formula	space group	method	remark	result
Sr23PdNb4O32	Cm	r2SCAN meta-GGA	-	cell volume 2082 Å³; number of formula units Z 2
intermetallic Hf3ZrCo4Zn2	C2, #5	r2SCAN meta-GGA	-	cell volume (20 atoms) 305.2 Å³
Cr2Mo2Te5 (chromium molybdenum telluride)	C2/m, #12	r2SCAN+rVV10	-	conventional cell volume 845.6 Å³; number of atoms in the cell 36; volume per atom 23.49 Å³
MnFe3	R-3m	PET-OMat-S (machine-learned potential)	-	volume of the conventional unit cell (hexagonal axes) 134.2 Å³; number of atoms in the cell 12
YThSb2Te2	P4mm, #99	r2SCAN+rVV10	-	conventional cell volume (6 atoms) 173.8 Å³
Al4PAs3	Cm	GFN1-xTB (tight binding)	-	unit cell volume 344.5 Å³; number of formula units Z 2
HgZn5Se2Te4	P3m1	DFT-LDA	-	unit cell volume 318.2 Å³; number of formula units Z 1
Pd5Ge (palladium germanide)	C2/m, #12	r2SCAN meta-GGA	-	unit cell volume (12 atoms) 179.1 Å³; volume per atom 14.92 Å³
Na3HF2	P-3m1	DFT (PBEsol)	-	unit cell volume 76.57 Å³; number of formula units Z 1
intermetallic Sr2Zn2Al	Immm, #71	r2SCAN meta-GGA	-	cell volume V 264.6 Å³; number of formula units Z 2
δ-TiH2	Fm-3m, #225	HSE06+D3	-	cell volume V 79.92 Å³; number of formula units Z 4
AuRuO2 (gold ruthenium oxide)	C2/m, #12	r2SCAN meta-GGA	-	unit cell volume 1997 Å³; number of formula units Z 40
RbCd(NO2)3	R3	DFT (PBE)	-	cell volume (hexagonal axes) 500.3 Å³; number of atoms in the cell 33
SrAg5Bi3	Cmcm	r2SCAN meta-GGA	-	volume of the unit cell 920.9 Å³; number of atoms in the cell 36
CaPd2P2 (calcium palladium phosphide)	I4/mmm, #139	DFT (PBE)	-	unit cell volume (Z = 2) 169.7 Å³; volume per atom 16.97 Å³
Ca2Co2BC	Imma	SevenNet-0 (machine-learned potential)	-	unit cell volume (Z = 4) 410.9 Å³
ScLuS3	R-3c	MACE-MPA-0 (machine-learned potential)	-	unit-cell volume (hexagonal axes) 705.6 Å³; number of formula units Z 6
chalcopyrite CuAlTe2	-	PET-OMat-S (machine-learned potential)	-	unit cell volume 447.6 Å³; number of formula units Z 4
LiAg3Se2 (lithium silver selenide)	P-3m1, #164	r2SCAN+D4	-	conventional cell volume (Z = 2) 255.5 Å³
Ga3Al2P4Bi	R3m, #160	HSE06 hybrid DFT	-	cell volume (hexagonal axes) 672.7 Å³; number of atoms in the cell 30; volume per atom 22.42 Å³
NaTaN2 (sodium tantalum nitride)	I-42d, #122	DFT (PBEsol)	-	unit-cell volume 249.3 Å³; number of formula units Z 4
MgCu2GeSe4	I-42m	HISS	-	cell volume V (Z = 2) 362.2 Å³
Ni5PtB6 (nickel platinum boride)	Cm, #8	HSE06 hybrid DFT	-	cell volume V (24 atoms) 218.8 Å³; volume per atom 9.118 Å³
Zn8S7Se	P3m1, #156	MACE-MPA-0 (machine-learned potential)	-	volume of the unit cell 330.3 Å³; number of formula units Z 1
GeBi2S2Te2	Pmm2, #25	DFT (PBEsol)	-	volume of the unit cell (14 atoms) 413.1 Å³
C4H8N10O8	P-1, #2	HSE06+D3(BJ)	-	cell volume (Z = 1) 294.7 Å³
PdGa2S4 (palladium gallium sulfide)	P42/mnm, #136	r2SCAN+rVV10	-	cell volume 301.4 Å³; number of atoms in the cell 14; volume per atom 21.53 Å³
intermetallic Zr3TiNi8	Immm, #71	PET-OMat-S (machine-learned potential)	-	volume of the unit cell 335.2 Å³; number of formula units Z 2
In2GaAlS6 (indium gallium aluminum sulfide)	Cm, #8	DFT (PBE)	-	conventional cell volume 433.8 Å³; number of atoms in the cell 20
LaCdO (lanthanum cadmium oxide)	P4/nmm, #129	r2SCAN meta-GGA	-	unit cell volume (6 atoms) 140.4 Å³; volume per atom 23.40 Å³
TiTaTe4 (titanium tantalum telluride)	P-3m1, #164	DFT-LDA	-	cell volume (6 atoms) 149.8 Å³
SrCaMn4P4	Cmmm	r2SCAN meta-GGA	doubtful: it relaxed to a cell whose proportions differ from the given one's by over 8%	unit cell volume 333.3 Å³; number of atoms in the cell 20; volume per atom 16.67 Å³